trigonal Nd₆Ge₂RuS₁₄ (P3); r2SCAN meta-GGA; conventional cell volume (Z = 1) 517.0 Å³; volume per atom 22.48 Å³